Calculated properties

[r²SCAN] Mg2CaSb2 in P-3m1: formation energy from the elements = -0.89 eV per atom
[r²SCAN] AuKTe in Cmcm: formation energy from the elements = -0.75 eV per atom
[r²SCAN+rVV10] CaO2 in C2/c: formation energy from the elements = -2.23 eV per atom [experiment: CaO2 (CaC2 type, I4/mmm): formation enthalpy = -157.5 kcal/mol (298 K)]
[r²SCAN] Bi2Ge2O7 in P-1: formation energy from the elements = -1.59 eV per atom
[r²SCAN] Sm2Bi4O9 in P2/m: formation energy from the elements = -2.09 eV per atom
[r²SCAN] MgCu4Sn-type Ni4MgGd: formation energy from the elements = -0.31 eV per atom
[SevenNet-l3i5 (machine-learned potential)] WMoN in R3m: formation energy from the elements = -0.14 eV per atom
[r²SCAN] Sn4Ru3As3 in Im-3m: formation energy from the elements = -0.16 eV per atom
[r²SCAN+rVV10] Hg3S2F2 in I213: formation energy from the elements = -0.92 eV per atom
[SevenNet-l3i5 (machine-learned potential)] TiSiO4 in Cmmm: formation energy from the elements = -2.77 eV per atom
[LDA] LaI in P63/mmc: formation energy from the elements = -1.47 eV per atom
[HSE06] TcWNa2O6 in C2/m: formation energy from the elements = -1.95 eV per atom
[r²SCAN+U] Co2Rb3O5 in C2/m: formation energy from the elements = -1.36 eV per atom
[r²SCAN] U2CP in P63/mmc: formation energy from the elements = -0.61 eV per atom
[r²SCAN+rVV10] Sc2Pt2Hg in Pmma, no spin: formation energy from the elements = -1.00 eV per atom
[HSE06] TlGaF4 in C2/c: formation energy from the elements = -2.51 eV per atom